Calculated properties

Task: estimate the HSE06 result for the magnesium iron oxide Mg2FeO4 (space group Fd-3m).
Answer: theoretical E_g (one spin channel) 4.75 eV

Task: estimate the HSE06 result for Cu3BrCl3 (space group P63/m).
Answer: theoretical E_g (one spin channel) 3.84 eV

Task: estimate the HSE06 result for the cesium uranium rhenium oxide Cs2URe3O12 (space group R-3m).
Answer: theoretical E_g (one spin channel) 2.69 eV

Task: estimate the HSE06 result for the lanthanum palladium rhodium oxide LaPd3Rh4O12 (space group Im-3).
Answer: theoretical E_g (one spin channel) 1.93 eV

Task: estimate the HSE06 result for the francium manganese iodide Fr2MnI6 (space group Fm-3m).
Answer: theoretical E_g (one spin channel) 3.38 eV

Q: What does HSE06 give for Li3CmSb2 (space group P-3m1)?
A: The theoretical E_g (one spin channel) is 1.02 eV.

Q: What does HSE06 give for the manganese titanium selenide MnTi4Se8 (space group C2/m)?
A: The theoretical E_g (one spin channel) is 0.45 eV.

Q: What does HSE06 give for Eu3PaO6 (space group R-3)?
A: The theoretical E_g (one spin channel) is 5.43 eV.

Task: estimate the HSE06 result for the calcium zirconium fluoride CaZr2F11 (space group Ibam).
Answer: theoretical E_g (one spin channel) 8.46 eV

Task: estimate the HSE06 result for perovskite NiDyO3 (space group Pnma) (remark: 4f levels left out).
Answer: theoretical E_g (one spin channel) 3.85 eV

Q: What does HSE06 give for LiO8 (space group R-3m)?
A: The theoretical E_g (one spin channel) is 4.13 eV.

Q: What does HSE06 give for the barium gallium niobium oxide Ba3Ga2NbO9 (space group P-3m1)?
A: The theoretical E_g (one spin channel) is 5.01 eV.

Q: What does HSE06 give for K3SrB2O6 (space group P-3m1)?
A: The theoretical E_g (one spin channel) is 5.38 eV.

Q: What does HSE06 give for the silver lead fluoride Ag6PbF12 (space group R-3)?
A: The theoretical E_g (one spin channel) is 2.15 eV.

Task: estimate the HSE06 result for the silver rhenium bromide AgReBr6 (space group R-3).
Answer: theoretical E_g (one spin channel) 1.87 eV

Task: estimate the HSE06 result for the calcium lanthanum manganese oxide CaLa7Mn8O24 (space group Pm).
Answer: theoretical E_g (one spin channel) 5.01 eV

Task: estimate the HSE06 result for the sodium manganese scandium sulfide Na2MnScS4 (space group P2/m).
Answer: theoretical E_g (one spin channel) 2.83 eV

Task: estimate the HSE06 result for CaLa3N4 (space group Pm-3m).
Answer: theoretical E_g (one spin channel) 1.29 eV

Task: estimate the HSE06 result for the magnesium manganese platinum oxide MgMnPtO6 (space group P-31c).
Answer: theoretical E_g (one spin channel) 2.96 eV

Q: What does HSE06 give for the europium uranium oxide Eu3UO6 (space group R-3)?
A: The theoretical E_g (one spin channel) is 5.76 eV.

Task: estimate the HSE06 result for Eu5Sn2As6 (space group Pbam).
Answer: theoretical E_g (one spin channel) 0.79 eV

Task: estimate the HSE06 result for the cesium potassium cadmium fluoride Cs4KCd3F12 (space group Im-3m).
Answer: theoretical E_g (one spin channel) 6.69 eV

Q: What does HSE06 give for the rubidium silver iron chloride Rb3Ag2FeCl9 (space group P-3m1)?
A: The theoretical E_g (one spin channel) is 1.89 eV.

Task: estimate the HSE06 result for the calcium lanthanum manganese oxide CaLaMn2O6 (space group P21/m).
Answer: theoretical E_g (one spin channel) 4.38 eV